When a-Fe₀.₆₆Ga₀.₀₈B₀.₂₆ is calculated with r2SCAN meta-GGA (remark: a learned potential made the glass; this method failed its lab check), the vibrational thermal conductivity at 300 K is 0.87 W/(m K).
When Ca on La's site in LaPS4 (I41/acd) (site 8a at 0 0.25 0.38, in the growth that favours it most) is calculated with r²SCAN+rVV10 with HSE06 band edges, the formation energy with Fermi level in mid gap is 0.02 eV.
When Li on Cd's site in CdSnF6 (R-3) is calculated with r²SCAN with HSE06 band edges (remark: further charges may be stable), the emission width at 300 K (electron capture at charge 0) is 0.87 eV.
We ran r²SCAN+rVV10 on RuAl (100) on an Al (100) substrate, coincidence cell 2 and found that its work of separation is 4.93 J/m², its shortest distance across is 2.39 Å and its contact potential is 0.181 eV.
We ran r²SCAN+U on nickel(II) arsenate (P1̄, No. 2) (at 300 K) and found that its lattice thermal conductivity is 4.9 W/(m K), its isotopically pure lattice thermal conductivity is 4.9 W/(m K), its lattice thermal conductivity in 100 nm grains is 3.8 W/(m K), its lattice thermal diffusivity is 1.7 mm²/s, its isochoric heat capacity is 2.83 MJ/(m³ K) and its heat capacity weighted anharmonic linewidth percent of frequency is 2.5.
We ran r2SCAN meta-GGA on Pd₉PtSb₂ (P4/mmm, No. 123) and found that its states at the Fermi level per eV per atom of its element (Pd 4d) is 0.50, its states at the Fermi level per eV per atom of its element (Pt 5d) is 1.07, its states at the Fermi level per eV per atom of its element (Sb 5s) is 0.11 and its states at the Fermi level per eV per atom of its element (Sb 5p) is 0.29.
When YAuSi (P6₃/mmc, No. 194) is calculated with r2SCAN meta-GGA, the field gradient Vzz (Y) is -0.39 ×10²¹ V/m², the field gradient's asymmetry (Y) is 0.00 and the field gradient's asymmetry (Si) is 0.00.
We ran r2SCAN meta-GGA on SrAg₄Sn (F4̄3m, No. 216) and found that its volume is 21.5 Å³ per atom.
When Sr3AsN (C2/m) is calculated with r²SCAN+rVV10, the electrons per atom (filled shells, As 4s) is 1.8, the band centre from the valence band top (filled shells, As 4s) is -9.60 eV, the electrons per atom (filled shells, As 4p) is 4.9, the band centre from the valence band top (filled shells, As 4p) is -1.56 eV, the electrons per atom (filled shells, N 2p) is 4.8 and the band centre from the valence band top (filled shells, N 2p) is -1.46 eV.
We ran HSE06 hybrid DFT on As on Ge's site in amorphous GeO2 (mean over sites) (remark: this method failed its lab check; a learned potential made the glass) and found that its effective correlation energy U (charge 0) is -0.96 eV.
We ran SevenNet-l3i5 (machine-learned potential) on ordered AlP₀.₅Sb₀.₅ (Cm, No. 8) and found that its volume is 25.3 Å³ per atom.
We ran r²SCAN+rVV10 on Rb₃SrMg₂Cl₉ (P3̄m1, No. 164) and found that its mean electron effective mass is 0.40 electron masses.
We ran r²SCAN+U on SrCu₃Tc₄O₁₂ (Im3̄, No. 204) and found that its density is 6.71 g/cm³ and its energy above competing phases is -12 meV/atom.
When a nearest-neighbor Ca(Zr)–Ga(Zr) pair in monoclinic zirconium dioxide (P2₁/c, No. 14) is calculated with HSE06 hybrid DFT (remark: the host may rearrange around Ca_Zr–Ga_Zr(-1); a level of Ca_Zr–Ga_Zr may be missing), the metastable transition level above valence band (-1/-2) is 2.07 eV and the metastable transition level below conduction band (-1/-2) is 3.14 eV.
We ran SevenNet-l3i5 (machine-learned potential) on RhAl₄ (R3̄m, No. 166) and found that its lowest optical phonon at the zone centre (negative if imaginary) is 40.60 cm⁻¹.
When Na₄CuO₃ (Cc, No. 9) is calculated with r²SCAN+U, the magnetisation is 0.10 T.
We ran r²SCAN+rVV10 on amorphous Ge19As17Se64 (remark: a learned potential made the glass; this method failed its lab check; its conductivities tend to be low) and found that its Allen-Feldman thermal conductivity (600 K) is 0.139 W/(m K).
When Im-3m Mo(100) on Ia-3 Lu2O3(100) is calculated with r²SCAN+rVV10 (remark: this method failed a lab check: work of separation), the work of separation is 2.16 J/m².
We ran r2SCAN meta-GGA on a (112̄1)-oriented surface of URhIn (P6̄2m, No. 189) (terminated by RhIn over U) and found that its work function is 3.91 eV.
When ZrMnSb (Pnma) is calculated with r2SCAN meta-GGA, the largest spin moment within a sphere is 3.58 μB, the mean spin splitting in the top 1 eV of filled states is 0.050 eV, the mean spin splitting in the bottom 1 eV of empty states is 0.067 eV, the largest spin polarisation of a current is 12 % and the best other order less best altermagnet is 7.0 meV per magnetic atom.
When Ba₃FeSbO₇ (I4mm, No. 107) (at 600 K) is calculated with r²SCAN+U, the cubic forces at classical thermal displacements percent of harmonic is 23, the four phonon percent of heat carrying phonons scattering is 13 and the tunnelling percent of conductivity is 18.
We ran r2SCAN meta-GGA on MgCu₂SiS₄ (I4̄2m, No. 121) and found that its formation energy is -0.86 eV per atom.
When C₁₃H₁₆BF₂NO₃ (P1, No. 1) is calculated with r²SCAN+rVV10, the electron density of states mass is 9.1 m_e, the effective density of conduction states at 300 K is 6.9e+20 per cm³, the distance to the next conduction band is 0.17 eV, the hole mass is 9.4 m_e, the hole density of states mass is 9.7 m_e and the effective density of valence states at 300 K is 7.5e+20 per cm³.
We ran r2SCAN meta-GGA on the 155Gd Mössbauer parameters of GdZnGe (P6₃/mmc, No. 194) and found that its mean isomer shift against a source in SmPd3 is 0.57 mm/s.
When Sc3TaNb2C6 (C2/m) is calculated with r2SCAN meta-GGA, the reflectance (450 nm) is 40 %, the reflectance (550 nm) is 46 %, the reflectance (633 nm) is 47 % and the reflectance (650 nm) is 48 %.
We ran HSE06 hybrid DFT on Tl₂Bi₂Se₅ (P3̄m1, No. 164) (remark: doubtful: it includes the strain energy of another functional's geometry) and found that its formation energy is -0.31 eV per atom.
We ran r2SCAN meta-GGA on a (001)-oriented surface of Mg₁₇GaAl₁₁ (Cm, No. 8) (terminated by half a plane of Mg over 2 Mg, 2 Al, Mg, 2 Mg, Mg and 3 Al) and found that its work function is 3.62 eV.
When a neutral Sb vacancy (site 2 of 5) in In3Al2Sb5 (Cm) (30-atom cell, from the pure elements) is calculated with r²SCAN+rVV10 (remark: doubtful: it includes the strain energy of another functional's geometry), the formation energy is 2.61 eV.
When Mg₈Ni₂Rh (C2/m, No. 12) is calculated with r2SCAN meta-GGA, the interband ε2 (0.5 eV) is 101, the interband ε2 (0.75 eV) is 62, the interband ε2 (1 eV) is 27, the interband ε2 (1.25 eV) is 17, the interband ε2 (1.5 eV) is 18 and the interband ε2 (2 eV) is 17.
We ran r2SCAN meta-GGA on LaRhIrSb₂ (P4/nmm, No. 129) and found that its states at Fermi level with spin-orbit coupling is 0.59 per eV per atom.
When MgNi₆Si₆ (P6/mmm, No. 191) is calculated with r2SCAN meta-GGA, the volume is 11.9 Å³ per atom.
We ran r²SCAN+rVV10 on Cs₃PCl₇ (P4/mbm, No. 127) and found that its nearest neighbours (P–Cl) is 2.27 Å and its nearest neighbours (Cs–Cl) is 3.42 Å.